According to DFT (r2SCAN), rhombohedral Mg3CdSe4 (R-3m, no. 166) (on the lattice of Mg3ZnSe4) has a lowest ω_opt(Γ) (< 0 if imaginary) of 71.75 cm^-1, an orientationally averaged electronic relative permittivity εr,∞ of 6.504 and a long-wavelength index of refraction (isotropic average) of 2.550.